Computed values

Ag2SrSiSe2S2 (No. 5) / HSE06+SOC / thermoelectric power of the undoped crystal at 900 K with density-of-states scattering -397 μV/K
CrMoSe4 (P-6m2) / r2SCAN+rVV10 / volume per atom 20.4 Å3/atom
C20H18O2 (No. 14) / r2SCAN+rVV10 / calculated bandgap 3.04 eV
NdSBr (No. 14), at 300 K / r2SCAN+rVV10 / frequency at 50% cumulative lattice thermal conductivity 41 cm-1 / frequency at 90% cumulative lattice thermal conductivity 237 cm-1